DFT results

Na₂PaU₂Se₆ (C2/m)
functional: r2SCAN+rVV10
energy above hull (E_hull): 50 meV atom⁻¹
E_coh per atom: 4.96 eV per atom
crystal density: 6.49 g/cc
formation energy E_f calculated with spin–orbit coupling (SOC): -1.543 eV per atom

SrEuCu2S2F2 (P4mm)
functional: r2SCAN
theoretical electronic band gap: 0.43 eV

MnNi₂As (P4/mmm), -0.8% biaxial strain in the (001) plane
functional: PBEsol
net magnetic moment μ: 0.00 Bohr magnetons per atom

Rb₃NpPu₂S₆ (C2/m)
functional: r2SCAN+rVV10
atomic volume: 28.4 Å³/atom

Cs2GeF6 (Fm-3m)
functional: r2SCAN
principal EFG component Vzz at the Cs site: 0.00 ×10²¹ V/m²
principal EFG component Vzz at the Ge site: 0.00 ×10²¹ V/m²
principal EFG component Vzz at the F site: 12.7 ×10²¹ V/m²
asymmetry parameter η of the F EFG tensor: 0.00

hcp elemental ruthenium (P6₃/mmc)
functional: LDA
DOS near EF (about ±0.4 eV): 0.781 states/eV per atom

V₂CrSi₆ (C222), +1% biaxial strain in the (100) plane
functional: r2SCAN
DOS near EF (about ±0.2 eV): 0.560 states/eV per atom
E(ε) − E(0): 3.643 meV atom⁻¹
mean in-plane normal stress in the tension-positive convention: 4.741 GPa

Ag₃NiF₆ (P2₁/c)
functional: r2SCAN+U
a-axis hole effective mass: 15 m₀
hole effective mass along the b axis: 17 m₀
mh* (⊥ ab plane): 45 m₀

Na2Cu2B12O21 (C2/c)
functional: r2SCAN
G: 26.2 GPa
elastic modulus: 62.5 GPa
negative ratio of transverse to axial strain: 0.19
crystal density: 2.72 g/cc
hydrostatic bulk modulus: 29.7 GPa
universal anisotropy factor AU: 2.1

Ti₂Al (P6̄2m)
functional: BLYP
lowest zone-center optical phonon frequency (negative if imaginary): 150.5 1/cm

BaLa₄Y₄ (I4/mmm)
functional: PET-OMat-S (machine-learned potential)
VRH shear modulus G: 11.76 GPa
Young's modulus (Voigt–Reuss–Hill average): 30.44 GPa
elastic constant C11: 44.49 GPa
elastic constant C12: 6.91 GPa
elastic constant C13: 21.49 GPa
elastic constant C33: 33.20 GPa

Ru₂HfGe₂ (I4/mmm)
functional: r2SCAN
DOS near EF (about ±0.2 eV): 0.312 states/eV per atom

Ni₂PtSn₄ (R3̄m)
functional: r2SCAN
K0: 116 GPa

TiSiC₂ (P6₃mc), at 10 GPa
functional: PBEsol
lowest zone-center optical phonon frequency (negative if imaginary): 103.0 1/cm
average lattice thermal conductivity at 300 K: 59.29 W/m-K
phonon thermal conductivity perpendicular to the c-axis at 300 K: 71.32 W/m-K
lattice thermal conductivity κL along c at 300 K: 35.24 W/m-K
κl,avg (300 K, no isotope scattering): 61.95 W/m-K

ScMgGa3 (Cmcm)
functional: r2SCAN
ΔHf: -0.42 eV per atom

Zr₃WN₆ (Cmc2₁)
functional: HSE06
net magnetic moment μ: 0.00 Bohr magnetons per atom